{"formula": "Rh2LaSrN2", "sg": "P-4m2, #115", "case": "C_N center, 1 in 8", "xc": "r2SCAN", "average DOS within approximately ±0.4 eV of the Fermi level [states/eV per atom]": 0.327}
{"formula": "PtCuRu2O8", "sg": "Immm, #71", "case": "-1.5% biaxial strain in the (100) plane, other dimensions held", "xc": "r2SCAN-L", "average DOS within approximately ±0.4 eV of the Fermi level [states/eV per atom]": 0.618}
{"formula": "IrNi", "sg": "R-3m", "case": "Au substituting for Ni, 1 in 16", "xc": "PBEsol", "average DOS within approximately ±0.4 eV of the Fermi level [states/eV per atom]": 1.520}
{"formula": "La6N4SeS", "sg": "C2/m", "xc": "PBEsol", "average DOS within approximately ±0.4 eV of the Fermi level [states/eV per atom]": 0.248, "VRH shear modulus G [GPa]": 56.50, "modulus of elasticity (Hill average) [GPa]": 145.0, "highest zone-center phonon frequency of the computed cell [cm-1]": 369.9, "ΔE_mix vs. P-3m1 La3N2S and P-3m1 La3N2Se [meV per atom]": 3.704, "Poisson's ratio (Voigt–Reuss–Hill average)": 0.283}
{"formula": "Au2MoTa3", "sg": "Amm2, #38", "xc": "r2SCAN", "average DOS within approximately ±0.4 eV of the Fermi level [states/eV per atom]": 0.597, "highest zone-center phonon frequency of the computed cell [cm-1]": 201.4}
{"formula": "Ga9Cu2Ca3", "sg": "C2/m, #12", "case": "neutral V_Ga center (8-fold site), 28-atom cell", "xc": "AM05", "average DOS within approximately ±0.4 eV of the Fermi level [states/eV per atom]": 0.320}
{"formula": "LaFeC2", "sg": "Cc", "xc": "HSE06", "average DOS within approximately ±0.4 eV of the Fermi level [states/eV per atom]": 0.240, "degree of spin polarisation around E_F [%]": -14.49, "highest spin magnetic moment among all atomic sites [Bohr magnetons]": 1.937}
{"formula": "SnHgPb2S4", "sg": "Pmm2, #25", "xc": "rSCAN", "average DOS within approximately ±0.4 eV of the Fermi level [states/eV per atom]": 0.131}
{"formula": "Ca2Pt4Zn3Ga", "sg": "P-4m2", "case": "neutral Pt vacancy (site 1 of 3), 30-atom cell", "xc": "HSE12s", "average DOS within approximately ±0.4 eV of the Fermi level [states/eV per atom]": 0.292}
{"formula": "BaPdAgSb2", "sg": "P4/nmm", "xc": "TPSS", "average DOS within approximately ±0.4 eV of the Fermi level [states/eV per atom]": 0.359}
{"formula": "Zn4Pt3Rh", "sg": "P4/mmm, #123", "case": "Pd_Pt center (site 2 of 3), 8.33% Pd", "xc": "PBEsol", "average DOS within approximately ±0.4 eV of the Fermi level [states/eV per atom]": 0.257}
{"formula": "ZrSnPt3Se10", "sg": "P3m1", "case": "-0.8% biaxial strain in the (0001) plane", "xc": "LDA", "average DOS within approximately ±0.4 eV of the Fermi level [states/eV per atom]": 0.191}
{"formula": "Ti2Hf2SSe7", "sg": "P3m1, #156", "case": "neutral Ti_Hf center (next to 3 S and 3 Se), 36-atom cell", "xc": "rVV10", "average DOS within approximately ±0.4 eV of the Fermi level [states/eV per atom]": 0.351}
{"formula": "In6GaZn17La6", "sg": "C2, #5", "xc": "PBEsol", "average DOS within approximately ±0.4 eV of the Fermi level [states/eV per atom]": 0.445}
{"formula": "In6Ti5", "sg": "C2/m, #12", "xc": "HSE06", "average DOS within approximately ±0.4 eV of the Fermi level [states/eV per atom]": 0.483}
{"formula": "Al2Ga2Eu", "sg": "I4/mmm, #139", "xc": "PBEsol", "average DOS within approximately ±0.4 eV of the Fermi level [states/eV per atom]": 0.849, "degree of spin polarisation around E_F [%]": 60.65, "highest spin magnetic moment among all atomic sites [Bohr magnetons]": 6.794}
{"formula": "AlPd12Mg3", "sg": "P4/mmm, #123", "case": "neutral Mg_Pd center (site 5 of 5), 32-atom cell", "xc": "mBEEF", "average DOS within approximately ±0.4 eV of the Fermi level [states/eV per atom]": 0.691}
{"formula": "NiVAs", "sg": "Pnma, #62", "case": "+3% uniaxial strain along [100]", "xc": "HSE06", "average DOS within approximately ±0.4 eV of the Fermi level [states/eV per atom]": 0.284, "E_strain [meV per atom]": 7.781, "uniaxial stress (tension positive) [GPa]": 6.421}
{"formula": "Co6NiTa2V2", "sg": "P3m1", "case": "-1.5% biaxial strain in the (0001) plane", "xc": "r2SCAN+rVV10", "average DOS within approximately ±0.4 eV of the Fermi level [states/eV per atom]": 0.802, "E_strain [meV per atom]": 8.858, "average in-plane normal stress (+ tensile, − compressive) [GPa]": -7.839}
{"formula": "Al4V4Nb3Ta", "sg": "Pmm2, #25", "xc": "r2SCAN+SOC", "average DOS within approximately ±0.4 eV of the Fermi level [states/eV per atom]": 0.810, "ΔE_mix vs. Imma TaVAl and Imma NbVAl [meV per atom]": 1.298}
{"formula": "trigonal BaSi2", "sg": "P-3m1, #164", "xc": "LDA", "average DOS within approximately ±0.4 eV of the Fermi level [states/eV per atom]": 0.371}
{"formula": "Cu2Pt3", "sg": "P4/m, #83", "case": "neutral Cu_Pt center (next to 4 Cu and 8 Pt), 30-atom cell", "xc": "r2SCAN+SOC", "average DOS within approximately ±0.4 eV of the Fermi level [states/eV per atom]": 0.901}
{"formula": "Ir4La2AsP3", "sg": "P-4m2, #115", "case": "Si_As center, 1 in 4", "xc": "PBEsol", "average DOS within approximately ±0.4 eV of the Fermi level [states/eV per atom]": 0.452}
{"formula": "Co2MnCrZr2", "sg": "Cmcm, #63", "case": "+1.5% biaxial strain in the (100) plane", "xc": "r2SCAN", "remark": "doubtful: it relaxed to a cell whose proportions differ from the given one's by over 8%", "average DOS within approximately ±0.4 eV of the Fermi level [states/eV per atom]": 0.733, "degree of spin polarisation around E_F [%]": -4.67, "highest spin magnetic moment among all atomic sites [Bohr magnetons]": 3.163, "E_strain [meV per atom]": 5.028, "average in-plane normal stress (+ tensile, − compressive) [GPa]": 3.553}
{"formula": "Ta5NbS8", "sg": "Pm", "case": "at 4.5 GPa", "xc": "mBEEF", "average DOS within approximately ±0.4 eV of the Fermi level [states/eV per atom]": 0.373}
{"formula": "B20 AlPt", "sg": "P2_13, #198", "xc": "HSE06", "average DOS within approximately ±0.4 eV of the Fermi level [states/eV per atom]": 0.192}
{"formula": "Hf4Nb2Al3C3", "sg": "C2/c", "case": "Zn substituting for Al (site 2 of 2), 1 in 6", "xc": "r2SCAN", "average DOS within approximately ±0.4 eV of the Fermi level [states/eV per atom]": 0.346}
{"formula": "BiIn2Pd8", "sg": "Cmmm, #65", "case": "Cd_In center, 1 in 6", "xc": "BEEF-vdW", "average DOS within approximately ±0.4 eV of the Fermi level [states/eV per atom]": 0.475}
{"formula": "Sn3CuAgPd7", "sg": "Imm2, #44", "xc": "HISS", "average DOS within approximately ±0.4 eV of the Fermi level [states/eV per atom]": 0.275}
{"formula": "Y4Ge2SeS", "sg": "R3m, #160", "xc": "PBEsol", "average DOS within approximately ±0.4 eV of the Fermi level [states/eV per atom]": 0.447}
{"formula": "MgCoNi3O8", "sg": "R-3m", "case": "-3% biaxial strain in the (11-20) plane", "xc": "r2SCAN+rVV10", "average DOS within approximately ±0.4 eV of the Fermi level [states/eV per atom]": 0.589, "E_strain [meV per atom]": 14.57, "average in-plane normal stress (+ tensile, − compressive) [GPa]": -8.289}
{"formula": "Au2LaGe2", "sg": "I4/mmm, #139", "xc": "PBEsol", "average DOS within approximately ±0.4 eV of the Fermi level [states/eV per atom]": 0.289}